First-principles data

r²SCAN gives GdGaO2 [P2/m] a cell volume of 268.3 Å³ and a number of formula units Z of 4.